Computed values

Task: estimate the r2SCAN+rVV10 result for ZrV2S5 [P-1].
Answer: energy relative to competing phases 27 meV atom⁻¹

Task: estimate the r2SCAN+U result for MgNiZrO4 [P4122, No. 91].
Answer: energy relative to competing phases 148 meV atom⁻¹

Task: estimate the r2SCAN+rVV10 result for Cr2Mo2Te5 [P-1, No. 2].
Answer: energy relative to competing phases 28 meV atom⁻¹, atomization energy per atom 3.90 eV atom⁻¹ and DOS at the Fermi level 0.41 per eV per atom

Q: What does r2SCAN+rVV10 give for ordered InSb0.25As0.75 [P21/m, No. 11]?
A: The energy relative to competing phases is 79 meV atom⁻¹.

Task: estimate the DFT-r2SCAN result for Ti5Ta3Al2B8C2 [P63/mmc].
Answer: energy relative to competing phases 38 meV atom⁻¹

Task: estimate the DFT-r2SCAN result for In6SnO7(OH)7 [P1, No. 1].
Answer: energy relative to competing phases 31 meV atom⁻¹

Task: estimate the DFT-r2SCAN result for CaAlO2 [P1, No. 1].
Answer: energy relative to competing phases 67 meV atom⁻¹ and DOS at the Fermi level 0.06 per eV per atom

Task: estimate the r2SCAN+rVV10 result for MgGe30TcTe32 [Cm, No. 8] (remark: with spin-orbit coupling).
Answer: energy relative to competing phases 67 meV atom⁻¹

Task: estimate the DFT-r2SCAN result for PaBN [Cmcm, No. 63] (remark: with spin-orbit coupling).
Answer: energy relative to competing phases 41 meV atom⁻¹

Q: What does DFT-HSE06 give for AcN [Fm-3m, No. 225] (remark: with spin-orbit coupling)?
A: The energy relative to competing phases is 31 meV atom⁻¹.

Q: What does HSEsol give for Cu16Zn7InSn8PTe7Se24 [Cm]?
A: The energy relative to competing phases is 24 meV atom⁻¹.